First-principles data

With SevenNet-0 (machine-learned potential), we obtain for Ti3Ru3GeSi2 (P-62m) a lowest optical phonon at the zone centre (negative if imaginary) of 75.76 cm⁻¹.